First-principles data

GaAl4P5 [I-4m2]
functional: GFN1-xTB (tight binding)
conventional cell volume: 432.8 Å³
number of formula units Z: 2

TaW3Mo2 [Amm2]
functional: r2SCAN meta-GGA
volume of the unit cell (12 atoms): 194.1 Å³

Sr2HfTaO6 [P4/mmm]
functional: DFT (PBE)
cell volume (10 atoms): 138.1 Å³
volume per atom: 13.81 Å³

BaSi2 [P4332]
functional: DFT-LDA
cell volume (Z = 4): 289.6 Å³

orthorhombic ordered LiNi2As0.5P1.5 [Amm2, no. 38]
functional: r2SCAN meta-GGA
unit cell volume: 266.4 Å³
number of atoms in the cell: 20

BiO2 [C2/c]
functional: r2SCAN meta-GGA
unit cell volume (24 atoms): 343.0 Å³

trigonal MgCdAsCl [P3m1, no. 156]
functional: r2SCAN meta-GGA
cell volume V: 112.1 Å³
number of formula units Z: 1

hexagonal Sr3FeN3 (strontium iron nitride) [P63/m, no. 176]
functional: PET-OMat-S (machine-learned potential)
unit-cell volume (14 atoms): 276.3 Å³
volume per atom: 19.74 Å³

4H-zinc monosulfide
functional: DFT (PBE)
unit cell volume (Z = 4): 161.6 Å³

cubic Pd5O8 (palladium oxide) [F-43m, no. 216]
functional: DFT (PBEsol)
unit-cell volume: 655.6 Å³
number of formula units Z: 4

wurtzite carborundum
functional: GFN1-xTB (tight binding)
unit cell volume: 45.27 Å³
number of atoms in the cell: 4

trigonal Mg2ZnO3 (magnesium zinc oxide) [P-3m1, no. 164]
functional: SevenNet-0 (machine-learned potential)
cell volume V: 58.99 Å³
number of formula units Z: 1

monoclinic MgZnSi2N4 [P21, no. 4]
functional: SevenNet-l3i5 (machine-learned potential)
cell volume: 171.4 Å³
number of formula units Z: 2
volume per atom: 10.71 Å³

rhombohedral ordered Ba0.5Sr0.5FeO3 [R-3m, no. 166]
functional: PBE+U
unit cell volume (hexagonal axes): 778.2 Å³
number of atoms in the cell: 60
volume per atom: 12.97 Å³

rhombohedral PtCu3 intermetallic [R-3m, no. 166]
functional: r2SCAN meta-GGA
cell volume (hexagonal axes, Z = 6): 305.2 Å³
volume per atom: 12.72 Å³

monoclinic Ag3Te2 (silver telluride) [C2/m, no. 12]
functional: r2SCAN meta-GGA
conventional cell volume (Z = 4): 520.2 Å³